Rb2NaTiF6 [Immm] by r²SCAN+U => magnetization 0.076 T